| Crystal | Space group | Case | Theory | Remark | Result |
|---|---|---|---|---|---|
| Ca3Cu2Zn2P4 | P-3m1 | -4.5% uniaxial strain along [0001], other dimensions held | WC | doubtful: the gap is so narrow that the bands may be crossed or inverted | calculated Eg^dir 0.129 eV |
| Ag2BaSiTe3S | Cm, no. 8 | - | r2SCAN+rVV10 | - | V/N 29.5 Å3/atom |